Calculated properties

## AsBi3S3 (P21/m, No. 11), neutral vacancy on the Bi sublattice (next to 1 As and 6 S), 28-atom cell, from the pure elements
SCAN results
remark: doubtful: it includes the strain energy of another functional's geometry
formation energy: 3.82 eV

## Pb2O3 (P21/c), neutral Pb vacancy, site 4e at 0.39 0.74 0.85, Pb-rich
DFT-r2SCAN results
formation energy: 3.98 eV

## Be2Sn2As3P (C2), neutral As vacancy, site 4c at 0.25 0.74 0.7, As-rich
DFT-r2SCAN results
formation energy: 2.11 eV

## AlGaIn2Sb4 (P-4m2, No. 115), neutral antisite Ga on the In sublattice, 32-atom cell, from the pure elements
PET-OMat-S (machine-learned potential) results
formation energy: -0.04 eV

## Ti4GeN2 (Cmcm), neutral N vacancy, N-rich
DFT-r2SCAN results
formation energy: 4.11 eV

## ZrPd9Sb2 (P4/mmm), neutral O interstitial, 24-atom cell, from the pure elements
MACE-MPA-0 (machine-learned potential) results
formation energy: -1.01 eV

## Ni8Cu (I4/mmm), neutral Cu-on-Ni antisite (next to 2 Cu and 10 Ni), 27-atom cell, Ni-rich
DFT-r2SCAN results
formation energy: -0.13 eV

## Ba2BiNbO6 (R3, No. 146), neutral vacancy on the O sublattice (3-fold site), 30-atom cell, from the pure elements
DFT (LDA) results
remark: doubtful: it includes the strain energy of another functional's geometry
formation energy: 4.21 eV

## As4In2O16Sr3 (P21/c, No. 14), neutral vacancy on the O sublattice, O-rich
DFT-HSE06 results
formation energy: 2.34 eV

## NbS4W (P1, No. 1), neutral antisite W on the Nb sublattice, 36-atom cell, from the pure elements
PET-OMat-S (machine-learned potential) results
remark: doubtful: it includes the strain energy of another functional's geometry
formation energy: 0.55 eV

## MoO4Sr2 (Pbca, No. 61), neutral vacancy on the O sublattice, site 8c at -0.0 0.66 0.46, O-rich
r²SCAN+U results
formation energy: 5.33 eV

## Mo3Nb2W (Cmmm, No. 65), neutral antisite Nb on the W sublattice, 36-atom cell, from the pure elements
DFT-HSE06 results
remark: doubtful: it includes the strain energy of another functional's geometry
formation energy: -0.20 eV

## C7Ta4Zr3 (P1, No. 1), neutral vacancy on the C sublattice (site 3 of 7), 42-atom cell, from the pure elements
DFT-PBEsol results
formation energy: 0.51 eV

## Au3Ba2SnZn4 (P-4m2, No. 115), neutral C at an interstitial site, 30-atom cell, from the pure elements
PET-MAD-S 1.6 (machine-learned potential) results
formation energy: 2.78 eV

## HfNi8Y3 (R3m, No. 160), neutral vacancy on the Y sublattice (next to 3 Hf, 12 Ni and 1 Y), 36-atom cell, from the pure elements
DFT-PBEsol results
formation energy: 0.74 eV

## IrRh (R-3m, No. 166), neutral vacancy on the Rh sublattice, 32-atom cell, Rh-rich
DFT-PBEsol results
remark: doubtful
formation energy: 1.97 eV